Calculated properties

| formula | space group | method | remark | total magnetic moment per atom [μ_B/atom] |
|---|---|---|---|---|
| CrCu3 | Fm-3m | r²SCAN+SOC | not the ground state | 1.0 |
| BaGa2H | #156 | r²SCAN | - | 0.0 |
| Cr2SiO4 (chromous orthosilicate) | #70 | r²SCAN+D3 | D3 may have made this false; in its own antiferromagnetic order | 0.0 |
| Cs2VI3F | Immm | HSEsol | - | 0.4 |
| ordered Ba0.375Ca0.625 | #166 | r²SCAN | - | 0.0 |
| HfTiFeIr | #216 | r²SCAN | - | 0.2 |
| CaPtRhO6 | #163 | r²SCAN | - | 0.3 |
| Mn3Co5Pd2 | #156 | mTASK | - | 2.2 |